the relaxation of a second structure type (r2SCAN) predicts that fluorite-type lanthanum dihydride [Fm3̄m, #225] has a theoretical Kohn–Sham gap change on transformation to the rutile phase of 0.00 eV and a volumetric change ΔV/V on conversion to the rutile-type polymorph of 11.2 %.